DFT (PBEsol) predicts that Hg6S2Te3Se in P1 has a unit-cell volume (Z = 1) of 362.9 Å³.
HSE06 hybrid DFT predicts that Ru3CN2 in Amm2 has a unit cell volume of 127.6 Å³ and a number of formula units Z of 2.
r2SCAN meta-GGA predicts that Mn2Fe10Pt2CoNi in Imm2 has a unit cell volume (32 atoms) of 399.2 Å³.
r2SCAN meta-GGA predicts that MAB phase manganese aluminum boride in Cmmm has a volume of the conventional unit cell (Z = 2) of 95.90 Å³.
SevenNet-0 (machine-learned potential) gives Na3SeO4F in P-43m a unit cell volume (9 atoms) of 131.4 Å³.
PBE+D3 gives Li2ZnGe in F-43m a volume of the conventional unit cell (16 atoms) of 217.9 Å³.
LAK predicts that W4Mo3 in Fmmm has a conventional cell volume of 459.7 Å³ and a number of atoms in the cell of 28.
WC predicts that TaRh2Zn in I4/mmm has a cell volume of 115.6 Å³, a number of atoms in the cell of 8 and a volume per atom of 14.44 Å³.
MACE-MPA-0 (machine-learned potential) predicts that WTa5Cr2N8 in C2/m has a cell volume V of 327.8 Å³, a number of formula units Z of 2 and a volume per atom of 10.24 Å³.
r2SCAN meta-GGA predicts that Li2Si3B2O10 in I-42d has a unit cell volume (Z = 4) of 679.3 Å³ and a volume per atom of 9.990 Å³.
SevenNet-0 (machine-learned potential) gives Cu8P in I4/mmm a unit cell volume of 213.1 Å³, a number of formula units Z of 2 and a volume per atom of 11.84 Å³.
HISS gives Ba8Zn3Cd in C2/m a conventional cell volume of 1098 Å³ and a number of atoms in the cell of 24.
r2SCAN meta-GGA gives geikielite (MgTiO3) in R-3 a unit cell volume (hexagonal axes, Z = 6) of 307.0 Å³ and a volume per atom of 10.23 Å³.
r2SCAN+D4 gives Hg2SiSe4 in I-42m a volume of the unit cell (Z = 2) of 387.7 Å³ and a volume per atom of 27.69 Å³.
r2SCAN meta-GGA predicts that ZrCdAl2 in P4/mmm has a cell volume of 73.36 Å³ and a number of formula units Z of 1.
DFT (PBEsol) predicts that spinel magnesium chromite (remark: not the ground state) has a unit cell volume of 577.9 Å³ and a number of formula units Z of 8.
DFT (PBEsol) predicts that CsCaLaI6 in P312 has a cell volume of 465.0 Å³ and a number of formula units Z of 1.
DFT (PBE) predicts that GdMoB3 in P21/m has a conventional cell volume (Z = 2) of 116.8 Å³.
r2SCAN meta-GGA predicts that Ba2Sb2O7 in Imma has a volume of the unit cell of 652.2 Å³, a number of formula units Z of 4 and a volume per atom of 14.82 Å³.
r2SCAN meta-GGA gives Zn2ZrO4 in Pbca a conventional cell volume (28 atoms) of 342.7 Å³.
DFT (PBEsol) gives NaInSe2 in P-3m1 a unit cell volume of 95.66 Å³, a number of formula units Z of 1 and a volume per atom of 23.92 Å³.
r2SCAN meta-GGA gives CuGa2Te4 in P-42m a cell volume (Z = 1) of 206.8 Å³.
DFT (PBEsol) predicts that NaRuO3 in C2/m has a unit cell volume (Z = 4) of 236.6 Å³ and a volume per atom of 11.83 Å³.
r2SCAN meta-GGA predicts that Ba4Mo3O10 in I4/mmm has a cell volume of 486.9 Å³ and a number of formula units Z of 2.
r2SCAN meta-GGA gives Gd8RuTa7O32 in C2 a unit-cell volume (96 atoms) of 1212 Å³.
optB88-vdW gives Sn5Si3 in Cm a unit-cell volume of 485.7 Å³ and a number of formula units Z of 2.
DFT-LDA predicts that Mo2RhIr in Pmmm has a unit cell volume of 56.62 Å³ and a number of formula units Z of 1.
GFN1-xTB (tight binding) gives In3GaAl4P6As2 in Cm a cell volume V of 741.5 Å³, a number of formula units Z of 2 and a volume per atom of 23.17 Å³.
HSE12s gives TaAg in P4/mmm a unit-cell volume of 34.94 Å³ and a number of atoms in the cell of 2.
DFT (PBEsol) predicts that ZrW2VSi4 in Pm has a unit cell volume of 115.8 Å³ and a number of formula units Z of 1.
r2SCAN+rVV10 gives CaAgSF in Pccm a unit cell volume of 271.8 Å³ and a number of atoms in the cell of 16.
DFT (PBEsol) gives ditantalum silicide (Ta2Si) in P-3m1 a volume of the conventional unit cell of 51.49 Å³, a number of formula units Z of 1 and a volume per atom of 17.16 Å³.